Simulation summary

We ran DFT (r2SCAN) on the (0001) face of rhombohedral Ti₁₆Ge₅N₁₂ (R3m) (remark: on (0001), next to Ge) and found that its barrier to splitting adsorbed H2O in r2SCAN is 0.54 eV, its barrier to splitting gaseous H2O in r2SCAN is 0.44 eV, its energy of H2O's fragments side by side in r2SCAN is -0.48 eV and its transition-state energy for splitting H2O in r2SCAN is 0.44 eV.